Calculated properties

| Crystal | Space group | Method | Unit-cell volume (Z = 2) [Å³] | Volume per atom [Å³] |
|---|---|---|---|---|
| Ga2GeSiO7 | No. 8 | r2SCAN+D3(BJ)-ATM | 240.4 | 10.93 |